Calculated properties

Task: estimate the r2SCAN+rVV10 result for YMnTe₃ (space group P2₁/m, #11).
Answer: hull distance 76 meV/atom, cohesion energy 4.07 eV atom⁻¹, N(EF) 0.33 per eV per atom, γ_bare 3.90 mJ/(mol K²), density ρ 6.21 g/cm^3 and energy of formation including the spin-orbit interaction -0.998 eV atom⁻¹

Q: What does DFT (r2SCAN) give for EuGe2O5 (space group C2/c)?
A: The hull distance is 20 meV/atom, the cohesion energy is 5.25 eV atom⁻¹, the N(EF) is 0.42 per eV per atom, the γ_bare is 8.00 mJ/(mol K²) and the density ρ is 6.46 g/cm^3.